MnS2 (C2/m)
functional: HSE06
calculated layer band gap: 0.97 eV

Ir5RhMg2B2 (#127)
functional: r²SCAN
magnon bandwidth: 235 meV

NpTh2Ba3N6 (#12)
functional: r²SCAN
nearest neighbours (Np–N): 2.26 Å
nearest neighbours (Th–N): 2.46 Å
nearest neighbours (Ba–N): 2.87 Å

BiCa3As (#59)
functional: r2SCAN+rVV10
field gradient Vzz (Bi): -22.8 ×10²¹ V/m²
field gradient's asymmetry (Bi): 0.18
quadrupole coupling size (Bi): 233 MHz
highest NQR line (Bi): 38.7 MHz
field gradient Vzz (As): -2.57 ×10²¹ V/m²
field gradient's asymmetry (As): 0.96

AlLiGe2P4 (#7)
functional: r²SCAN
formation energy: -0.4 eV/atom

Ni3ZnN (Pm-3m)
functional: r²SCAN
bulk modulus: 216 GPa

CrMgRbCsH6 (#156), opposite spins on successive (0001) layers
functional: r2SCAN+rVV10
net magnetic moment: 0.0 μB/atom

TiHf3N (#12)
functional: r²SCAN
resistivity times mean free path along worst axis: 17.3 ×10⁻¹⁶ Ω m²